Calculations on Sr2IrAgC (P4/mmm) with DFT (r2SCAN) yield a Re ε_r at 633 nm wavelength of 0.35 and an imaginary dielectric function ε_2(633 nm) of 12.

Calculations on NiInSe2 (Cc) with DFT (r2SCAN) yield a heat of formation of -0.44 eV atom⁻¹.

Calculations on IrSrGe2 (R-3m, #166) with hybrid DFT (HSE06) (remark: without LO-TO splitting) yield a top zone-centre optical mode of 202 cm⁻¹.

Calculations on the Al2GaCu3Se6(001) surface (C2, #5) (CuAlSe2 termination above CuAlSe2 and CuAlSe2, from the bulk band edges) with DFT (r2SCAN) yield a surface EA of 4.14 eV.

With r2SCAN+U, we obtain for CaCr4O8 (R-3m) an unscreened plasma energy of the conduction electrons of 1.29 eV, a minimum unscreened plasma energy over polarizations of 0.16 eV, an energy of the lowest-lying plasmon of 9.66 eV, a fraction of incident sunlight absorbed by an opaque specimen of 84 %, a daylight transmittance of a 10 nm film of 93 % and a width of the hyperbolic region of 0.11 eV.

Calculations on PuMgCaO6 (P-31c, #163) with r2SCAN shifted to the HSE06 gap yield a long-wavelength refractive index of 2.18, an ε_∞ of 4.75, a real refractive index (589 nm) of 2.37, a zero-frequency electronic birefringence Δn(0) of 0.093, a birefringence Δn at 589 nm of 0.075 and a photon energy hν at the 1 per micron onset of direct absorption of 2.34 eV.

Calculations on holes in Bi4Mg5Ca (P-3m1, #164) with r2SCAN with spin–orbit coupling (remark: The undoped crystal's own electrons and holes change the coefficient by 10 μV/K or more up to 10¹⁹ per cm³ at 300 K, up to 10²⁰ at 600 K and up to 10²⁰ at 900 K, and the second set's often at heavier doping and lower temperature too. Those values, of which some even have their sign reversed, hang on the gap, and on giving electrons and holes the same relaxation time. r2SCAN usually makes a gap too narrow. HSE06 gives these bands no gap) yield a peak τ-scaled power factor σS²/τ at 300 K of 2.7 ×10¹⁰ W/(m K² s).

Calculations on the Im-3m Ta(100)/Ibam Ba2ZnBi2(010) interface with r2SCAN+rVV10 with HSE06 band edges (remark: this method failed a lab check: a barrier's change between two metals on one substrate) yield a Schottky barrier Φ_n of 0.10 eV and a Schottky barrier Φ_p of -0.07 eV.

Calculations on MgAl2SnN4 (Pc) with hybrid DFT (HSE06) yield a theoretical minimum direct band gap of 3.49 eV and a theoretical fundamental gap including spin–orbit effects of 3.49 eV.

Calculations on AlCu2Se2S (Cc, #9) with DFT (r2SCAN) yield a mean atoms-in-molecules (AIM) charge on Cu of 0.51 e, a mean atoms-in-molecules (AIM) charge on Al of 2.26 e, a mean atoms-in-molecules (AIM) charge on Se of -0.95 e and a mean atoms-in-molecules (AIM) charge on S of -1.38 e.

With DFT-PBEsol, we obtain for Ag2CdGeS3Se (Cm) a Θ_D (elastic) of 212.9 K.

Calculations on CsAsCl6 (F-43m, #216) (at the lattice parameters of CsVCl6) with SCAN yield an electron band mass of 0.68 mₑ.